Simulation summary

We ran LDA on cubic BaZrO3 (Pm-3m) and found that its unit-cell volume is 71.66 Å³, its number of formula units Z is 1 and its volume per atom is 14.33 Å³. When Ag5Pt2 (I4/mmm) is calculated with PBEsol, the unit-cell volume (Z = 2) is 225.0 Å³. When Co4FeCr3 (#42) is calculated with PET-OMat-S (machine-learned potential), the unit cell volume (32 atoms) is 340.7 Å³. We ran r²SCAN+rVV10 on Bi6AgS9 (#12) and found that its unit cell volume (32 atoms) is 805.1 Å³. We ran rSCAN on Ta2NbGe3 (P-3m1) and found that its unit cell volume (Z = 1) is 107.7 Å³. We ran AM05 on SnPbNa2Cl6 (#146) and found that its volume of the conventional unit cell (hexagonal axes) is 869.5 Å³ and its number of atoms in the cell is 30. When AlBN2 (#187) is calculated with PBE+D3(BJ), the cell volume V is 48.64 Å³ and the number of formula units Z is 1. We ran PBE on MoTiC (#119) and found that its volume of the unit cell is 156.2 Å³ and its number of formula units Z is 4.